Computed values

With r2SCAN meta-GGA, we obtain for tetragonal Ca<sub>2</sub>AgAu<sub>4</sub>Sn<sub>3</sub> in P-4m2, tetragonal a Bader volume averaged over Ca sites of 15.8 Å3, a Bader volume averaged over Ag sites of 21.4 Å3, a Bader volume averaged over Au sites of 27.8 Å3 and a Bader volume averaged over Sn sites of 23.9 Å3. With r2SCAN meta-GGA, we obtain for monoclinic NdCrOS<sub>2</sub> in C2/m, monoclinic a Bader volume averaged over Nd sites of 16.9 Å3, a Bader volume averaged over Cr sites of 9.5 Å3, a Bader volume averaged over O sites of 12.0 Å3 and a Bader volume averaged over S sites of 23.0 Å3. With r2SCAN meta-GGA, we obtain for epsilon-Cu3Sn in Pmmn a Bader volume averaged over Cu sites of 12.7 Å3 and a Bader volume averaged over Sn sites of 18.2 Å3. Calculations on cubic Ta<sub>2</sub>VRu in Fm-3m, cubic with r2SCAN meta-GGA yield a Bader volume averaged over Ta sites of 15.4 Å3, a Bader volume averaged over V sites of 11.9 Å3 and a Bader volume averaged over Ru sites of 19.8 Å3.